LiAgF$_{2}$ (space group C2/m)
functional: r2SCAN
r2SCAN gap without SOC: 2.20 eV